Within HSE06 with spin–orbit coupling, conduction-band electrons in ordered CdSn0.5Si0.5As2 (I-4) is found to have a S (300 K, doping 1e+18 cm⁻³) of -156 μV K⁻¹ and a S (300 K, doping 1e+19 cm⁻³) of -48 μV K⁻¹. Within r2SCAN, NbRhIn (Immm) is found to have an ε_2^inter(0.5 eV) of 37, an ε_2^inter(0.75 eV) of 34, an ε_2^inter(1 eV) of 35, an ε_2^inter(1.25 eV) of 48, an ε_2^inter(1.5 eV) of 42 and an ε_2^inter(2 eV) of 25.